First-principles data

AlIn3N4 (P-43m) (on the lattice of ScIn3N4) was studied in rSCAN, where its calculated min. direct gap equals 0.561 eV.
A substitutional niobium impurity at the hafnium site in rutile hafnium dioxide (No. 136) was studied in r2SCAN with HSE06 band edges, where its zero-phonon line energy E_ZPL for capture of a hole by the defect with charge 0 equals 3.51 eV, its Franck–Condon relaxation energy on hole trapping by the 0 charge state equals 1.00 eV, its mean phonon energy Eph for capture of a hole by the 0 charge state equals 76 meV and its lower-bound Huang-Rhys factor for capture of a hole by the defect with charge 0 equals 13.2.